{"compound": "MgRh2Cu", "space_group": "C2/m", "method": "r²SCAN", "mean Bader basin volume (Mg) [Å³]": 5.2, "mean Bader basin volume (Rh) [Å³]": 18.3, "mean Bader basin volume (Cu) [Å³]": 13.6}
{"compound": "Y6Pt2Zn", "space_group": "Immm", "method": "r²SCAN", "mean Bader basin volume (Y) [Å³]": 21.5, "mean Bader basin volume (Pt) [Å³]": 33.5, "mean Bader basin volume (Zn) [Å³]": 38.2}